Formula  Space group  System  Method  Theoretical energy band gap [eV]
RbAgB2Cl8  R-3  -  HSE  5.75
caesium metagermanate  P63  -  r²SCAN  2.67
Cu3TeS3F  R3m  -  HSE  1.38
scheelite-type caesium pertechnetate(0 0 1) slab  I41/a  13.9 Å thick film  HSE12s  5.39
AgZn2Al  R3m  -  r²SCAN  0.00
Pd2Ga3  P-3m1  -  r2SCAN+rVV10  0.00
Cu2SiS2Se  Imm2  -  HSE  1.31
KNaAsH  P3m1  -  HSE  1.45